Calculated properties

At the r2SCAN+D3(BJ) level, YBiO2I2 in P4mm, #99 shows a directional harmonic mean hole mass ⟨1/m_h*⟩⁻¹ of 0.648 mₑ. At the DFT-LDA level, Ca2GeSe3 in P-3m1, #164 shows a directional harmonic mean hole mass ⟨1/m_h*⟩⁻¹ of 0.606 mₑ. According to GGA-PBEsol, Cs2AgIrCl6 in Fm-3m, #225 has a directional harmonic mean hole mass ⟨1/m_h*⟩⁻¹ of 2.300 mₑ. According to AK13, ordered Ba0.5Ca0.5Cd2As2 in Cmmm, #65 has a directional harmonic mean hole mass ⟨1/m_h*⟩⁻¹ of 0.158 mₑ and a median optical transition energy of 3.363 eV. According to WC, ordered AlP0.4As0.6 in I-4m2, #119 has a directional harmonic mean hole mass ⟨1/m_h*⟩⁻¹ of 0.294 mₑ. According to GGA-PBEsol, KAgZn3S3O in Cm, #8 (remark: doubtful) has a directional harmonic mean hole mass ⟨1/m_h*⟩⁻¹ of 1.026 mₑ. According to TASK, ordered Cs0.25Rb0.75MgP in I4mm, #107 (remark: doubtful) has a directional harmonic mean hole mass ⟨1/m_h*⟩⁻¹ of 0.883 mₑ. According to DFT-LDA, C16H4Cl4N4 in P-1 (remark: doubtful) has a directional harmonic mean hole mass ⟨1/m_h*⟩⁻¹ of 1.480 mₑ. According to DFT-LDA, Sr5N2Se2 in C2/m, #12 (at 4 GPa) has a directional harmonic mean hole mass ⟨1/m_h*⟩⁻¹ of 1.142 mₑ. According to GGA-PBEsol, C14H18Br2At2N2 in P-1, #2 (at 1.5 GPa) (remark: doubtful) has a directional harmonic mean hole mass ⟨1/m_h*⟩⁻¹ of 1.660 mₑ. At the AM05 level, BaHSeBr in P6_3mc, #186 shows a directional harmonic mean hole mass ⟨1/m_h*⟩⁻¹ of 1.654 mₑ, a Hill shear modulus of 4.75 GPa, an E_Hill of 12.93 GPa, an elastic modulus C11 of 26.43 GPa and an elastic modulus C12 of 22.51 GPa. At the r2SCAN+D3(BJ) level, CaOF in C2/m, #12 (remark: doubtful) shows a directional harmonic mean hole mass ⟨1/m_h*⟩⁻¹ of 7.697 mₑ. At the r²SCAN level, ordered Sc1.5In0.5YN3 in Pmmm, #47 shows a directional harmonic mean hole mass ⟨1/m_h*⟩⁻¹ of 0.434 mₑ. At the r²SCAN level, Mg2SiS4 in P-3m1 (-2% uniaxial strain along [11-20]) shows a directional harmonic mean hole mass ⟨1/m_h*⟩⁻¹ of 1.185 mₑ, a strain energy per atom of 1.737 meV atom⁻¹ and a uniaxial normal stress (compression negative) of -1.389 GPa. According to GGA-PBEsol, Na2CdZrO4 in I-4, #82 (remark: doubtful) has a directional harmonic mean hole mass ⟨1/m_h*⟩⁻¹ of 2.304 mₑ. According to r²SCAN, Na2SnCl4 in Cmmm has a directional harmonic mean hole mass ⟨1/m_h*⟩⁻¹ of 1.825 mₑ. At the GGA-PBEsol level, Y2ScAg3O6 in C2/m, #12 (remark: doubtful) shows a directional harmonic mean hole mass ⟨1/m_h*⟩⁻¹ of 0.717 mₑ. At the HLE16 level, CsCuC2 in P4/mmm (remark: doubtful) shows a directional harmonic mean hole mass ⟨1/m_h*⟩⁻¹ of 1.391 mₑ. At the GGA-PBEsol level, In5AlP5Sb in Pmm2, #25 (remark: doubtful: the gap is so narrow that the bands may be inverted) shows a directional harmonic mean hole mass ⟨1/m_h*⟩⁻¹ of 0.105 mₑ. At the r²SCAN level, Pb3Be3S2Se4 in Cm, #8 shows a directional harmonic mean hole mass ⟨1/m_h*⟩⁻¹ of 0.613 mₑ and a median optical transition energy of 4.831 eV. According to r²SCAN, K4Li3AgTi2S8 in P1, #1 (remark: doubtful) has a directional harmonic mean hole mass ⟨1/m_h*⟩⁻¹ of 1.823 mₑ. At the GGA-PBEsol level, ordered Rb0.5K0.5CaAs in P4mm, #99 shows a directional harmonic mean hole mass ⟨1/m_h*⟩⁻¹ of 0.950 mₑ, a Hill shear modulus of 10.56 GPa, an E_Hill of 27.49 GPa, an elastic modulus C11 of 47.34 GPa and an elastic modulus C12 of 4.26 GPa. According to r²SCAN, Ge2SnO4 in C2/m, #12 has a directional harmonic mean hole mass ⟨1/m_h*⟩⁻¹ of 1.004 mₑ. At the r2SCAN+D3(BJ) level, BaCu2O4 in I4_1/a, #88 (remark: doubtful) shows a directional harmonic mean hole mass ⟨1/m_h*⟩⁻¹ of 4.081 mₑ.